* monoclinic titanium niobium silicide (Ti2Nb3Si4) (space group P2_1/c, no. 14): DFT-r2SCAN Re(ε) at 633 nm 1.8, imaginary dielectric function ε_2(633 nm) 20
* Hf5RuZn4 (space group P4/mmm): DFT-r2SCAN Re(ε) at 633 nm 3.0, imaginary dielectric function ε_2(633 nm) 29
* CaLa2Ni2 (space group P4/mbm): DFT-r2SCAN Re(ε) at 633 nm -4.0, imaginary dielectric function ε_2(633 nm) 22
* tetragonal Y-Sc-Ag compound YScAg2 (space group P4/mmm, no. 123): DFT-r2SCAN Re(ε) at 633 nm -2.8, imaginary dielectric function ε_2(633 nm) 6.7